DFT results

Task: estimate the r2SCAN+rVV10 shifted to the HSE06 gap result for ScH2I3 (P63/mmc).
Answer: ordinary refractive index at 589 nm 2.10 and index of refraction for c-polarized light (589 nm) 2.34

Q: What does r2SCAN shifted to the HSE06 gap give for PbCrSeO6 (C2)?
A: The n(589 nm) at 32° from c is 2.27, the RI at 589 nm (vibration direction 29° from a) is 2.46 and the principal refractive index at 589 nm (15° from b) is 2.46.

Q: What does r2SCAN+U shifted to the HSE06 gap give for triclinic Pb7Fe7F34 (P-1, triclinic)?
A: The RI at 589 nm (vibration direction 9° from a) is 1.75, the n(589 nm) at 54° from c is 1.76 and the principal refractive index at 589 nm (39° from b) is 1.78.

Task: estimate the r2SCAN+U shifted to the HSE06 gap result for triclinic CrVO3 (P1, triclinic).
Answer: principal refractive index at 589 nm (56° from b) 2.43, RI at 589 nm (vibration direction 28° from a) 2.46 and n(589 nm) at 18° from c 2.49

Task: estimate the r2SCAN shifted to the HSE06 gap result for monoclinic Ba(N3)2 (P21/m, monoclinic).
Answer: n_b(589 nm) 1.56, RI at 589 nm (vibration direction 45° from a) 2.03 and n(589 nm) at 36° from c 2.14

Task: estimate the r2SCAN shifted to the HSE06 gap result for NaAuSe2 (P21/c).
Answer: n_b(589 nm) 3.33, RI at 589 nm (vibration direction 43° from a) 3.38 and n(589 nm) at 28° from c 4.12

Q: What does r2SCAN+U shifted to the HSE06 gap give for triclinic SrV(BO3)2 (P-1, triclinic)?
A: The n(589 nm) at 40° from c is 1.81, the n(589 nm) at 50° from c is 1.95 and the principal refractive index at 589 nm (31° from b) is 2.07.

Q: What does r2SCAN+rVV10 shifted to the HSE06 gap give for monoclinic C16H12N2 (P21/c, monoclinic)?
A: The RI at 589 nm (vibration direction 32° from a) is 1.61, the n_b(589 nm) is 2.27 and the n(589 nm) at 42° from c is 2.70.

Task: estimate the r2SCAN+rVV10 shifted to the HSE06 gap result for triclinic C15H10Cl2O (P-1, triclinic).
Answer: principal refractive index at 589 nm (15° from b) 1.62, RI at 589 nm (vibration direction 23° from a) 1.94 and n(589 nm) at 32° from c 2.49

Task: estimate the r2SCAN+rVV10 shifted to the HSE06 gap result for TlPuSn2Br8 (P2/m).
Answer: n(589 nm) at 40° from c 2.09, n_b(589 nm) 2.10 and RI at 589 nm (vibration direction 40° from a) 2.14

Task: estimate the r2SCAN+U shifted to the HSE06 gap result for triclinic CaNiP2O7 (P-1, triclinic).
Answer: refractive index approximately perpendicular to (001) at a wavelength of 589 nm 1.69, refractive index nearly perpendicular to (100) at a wavelength of 589 nm 1.70 and principal refractive index at 589 nm (7° from b) 1.72

Q: What does r2SCAN+U shifted to the HSE06 gap give for SrLaTiO4 (Aem2)?
A: The refractive index along the a axis at 589 nm is 1.83, the n_b(589 nm) is 2.76 and the index of refraction for c-polarized light (589 nm) is 2.25.